compound  space group  method  result  measured
rock-salt SrS  Fm-3m  PBEsol  ρ 3.715 g/cm^3; mean distance to the closest neighbouring atom 2.991 Å; unit-cell parameter a 5.981 Å; average S-site bond length (6 nearest neighbors) 2.991 Å  density 3.7 g/cm³ (NaCl type), a = 6.01 Å (rock salt)
K$_{3}$Au$_{3}$As$_{2}$  R$\bar{3}$m  r2SCAN  ρ 6.43 g/cm^3; atomisation energy per atom 2.90 eV per atom  -
V2Ru4GaAs  P4/mmm  r2SCAN  ρ 10.05 g/cm^3; atomisation energy per atom 5.44 eV per atom; electronic DOS g(E$_{F}$) 0.24 per eV per atom  -
MnHfN$_{2}$  P2/c  r2SCAN  ρ 9.46 g/cm^3; atomisation energy per atom 6.08 eV per atom  -
LiIn$_{2}$PS$_{2}$  I$\bar{4}$m2  r2SCAN+rVV10  ρ 3.92 g/cm^3; energy above the convex hull of competing phases 13 meV per atom; atomisation energy per atom 3.62 eV per atom  -
Na$_{2}$MgZnH$_{6}$  P2$_{1}$/c  r2SCAN  ρ 2.30 g/cm^3; atomisation energy per atom 2.11 eV per atom  -
K$_{2}$Hf$_{4}$O$_{9}$  R$\bar{3}$m  r2SCAN  ρ 6.86 g/cm^3; energy above the convex hull of competing phases 82 meV per atom; atomisation energy per atom 6.84 eV per atom  -
Zn3Al  Pm-3m  r2SCAN  ρ 6.23 g/cm^3; electronic DOS g(E$_{F}$) 0.281 per eV per atom  -
Y$_{4}$Mg$_{5}$Al$_{3}$  P$\bar{6}$m2  r2SCAN  ρ 3.28 g/cm^3; energy above the convex hull of competing phases 34 meV per atom; atomisation energy per atom 3.25 eV per atom; electronic DOS g(E$_{F}$) 0.71 per eV per atom  -
cesium tantalate  P4mm  r2SCAN  ρ 6.65 g/cm^3; atomisation energy per atom 6.23 eV per atom  -
BeMo$_{2}$O$_{2}$(P$_{2}$O$_{7}$)$_{2}$  P$\bar{4}$2$_{1}$c  r2SCAN+U  ρ 2.52 g/cm^3; energy above the convex hull of competing phases 47 meV per atom  -
TiNbC2  R-3m  r2SCAN  ρ 6.38 g/cm^3; energy above the convex hull of competing phases 18 meV per atom; atomisation energy per atom 7.41 eV per atom; electronic DOS g(E$_{F}$) 0.29 per eV per atom  -
ScAlP$_{2}$  P3m1  PBE  ρ 2.364 g/cm^3; mean distance to the closest neighbouring atom 2.430 Å; unit-cell parameter a 4.033 Å; lattice parameter c 6.678 Å; average P-site bond length (4 nearest neighbors) 2.483 Å  -
Ni$_{2}$CrO$_{5}$  I4$_{1}$/amd  r2SCAN+U  ρ 4.47 g/cm^3; energy above the convex hull of competing phases 73 meV per atom  -
NaTlSe$_{2}$  R$\bar{3}$m  r2SCAN+rVV10  ρ 6.42 g/cm^3; energy above the convex hull of competing phases 25 meV per atom; atomisation energy per atom 2.88 eV per atom  -
double half-Heusler Ti$_{2}$FeNiSb$_{2}$  -  PBE  ρ 7.26 g/cm^3; atomisation energy per atom 4.85 eV per atom  -